Calculations on HfPdBa$_2$O$_6$ in Fm$\bar{3}$m, #225 with r²SCAN yield a hole Fröhlich coupling constant of 3.1 and an electron polaron coupling constant α of 1.4.